Ta4AlGe in I422 | r2SCAN+D3(BJ) | conventional cell volume: 199.5 Å³ | number of atoms in the cell: 12 | volume per atom: 16.63 Å³
Pb4S2SeTe in I-4m2 | MACE-MPA-0 (machine-learned potential) | unit-cell volume: 483.8 Å³ | number of atoms in the cell: 16 | volume per atom: 30.24 Å³
CuSn5 in Cmmm | DFT-PBEsol | volume of the unit cell: 283.5 Å³ | number of atoms in the cell: 12
Mo3WS8 in Imm2 | PET-OMat-S+D3(BJ) (machine-learned potential) | unit-cell volume: 420.6 Å³ | number of formula units Z: 2
La6Pt4CuAuIn6 in P-62m | HSE12s | unit cell volume: 435.5 Å³ | number of formula units Z: 1
ScTlSe2O8 in P-3m1 | DFT-r2SCAN | cell volume V: 206.3 Å³ | number of atoms in the cell: 12
Y4Au2MgGa in C2/m | PET-MAD-S 1.6 (machine-learned potential) (remark: doubtful) | volume of the conventional unit cell (16 atoms): 380.9 Å³
BiSAt in P21/m | DFT-PBEsol | volume of the unit cell (6 atoms): 215.6 Å³
Tl2CuPaSe4 in P2/m | r2SCAN+rVV10 | volume of the unit cell: 208.9 Å³ | number of formula units Z: 1
chalcopyrite GaAs0.5P0.5 | DFT-r2SCAN | unit cell volume (16 atoms): 343.0 Å³
MgCdTeSe in I212121 | r2SCAN+rVV10 | conventional cell volume: 486.7 Å³ | number of formula units Z: 4
γ-CuTi-type ZrAg | DFT (LDA) | unit cell volume: 75.60 Å³ | number of formula units Z: 2
Sn3Ta5O15 in Cm | DFT-r2SCAN | unit cell volume: 1285 Å³ | number of formula units Z: 4
ScRhNiHg in F-43m | vdW-DF-cx | volume of the conventional unit cell (16 atoms): 250.6 Å³
KH2PO3Te in Cm | MACE-MPA-0 (machine-learned potential) | cell volume (16 atoms): 295.0 Å³ | volume per atom: 18.44 Å³
LaOBr in P4/nmm | r2SCAN+D4 | unit cell volume: 128.6 Å³ | number of formula units Z: 2
LiTiOsSi in F-43m | DFT-PBE | unit cell volume (Z = 4): 215.2 Å³
Ba2FeGa in R3m | MACE-MPA-0 (machine-learned potential) | volume of the conventional unit cell (hexagonal axes): 478.5 Å³ | number of atoms in the cell: 12
KAgO2 in Cmcm | DFT-PBEsol | cell volume (Z = 4): 300.1 Å³ | volume per atom: 18.76 Å³
K2NaCuCl5 in Cmc21 | r2SCAN+U+rVV10 | volume of the unit cell: 883.1 Å³ | number of atoms in the cell: 36 | volume per atom: 24.53 Å³
MgAgGaTe3 in Cm | HSE03 | cell volume V: 384.6 Å³ | number of formula units Z: 2
ScGa3O6 in Cm | DFT-PBEsol | unit cell volume: 213.8 Å³ | number of formula units Z: 2
Ca8Pd in Fm-3m | vdW-DF-cx | conventional cell volume: 1366 Å³ | number of formula units Z: 4
KCu4S4 in Imm2 | DFT-r2SCAN | volume of the conventional unit cell (Z = 2): 329.8 Å³
CaYCuAl in F-43m | DFT-r2SCAN | unit cell volume (Z = 4): 369.8 Å³
cubic Mg2Ge | DFT (LDA) | volume of the unit cell (Z = 4): 248.8 Å³
CdAl2B6 in P6/mmm | DFT-PBEsol | conventional cell volume: 83.62 Å³ | number of atoms in the cell: 9
NdTa7O19 in P-6c2 | DFT-r2SCAN | cell volume V (54 atoms): 672.3 Å³
SrCu2SnSe4 in I222 | r2SCAN+rVV10 | cell volume V: 398.6 Å³ | number of atoms in the cell: 16
chalcopyrite CuTlSe2 | PET-OMat-S+D3(BJ) (machine-learned potential) | cell volume (16 atoms): 406.7 Å³ | volume per atom: 25.42 Å³
AuAg4 in Immm | DFT-PBEsol | volume of the unit cell (10 atoms): 167.0 Å³
Sr2ScTaO6 in P4/mmm | MACE-MPA-0 (machine-learned potential) | volume of the unit cell: 137.2 Å³ | number of atoms in the cell: 10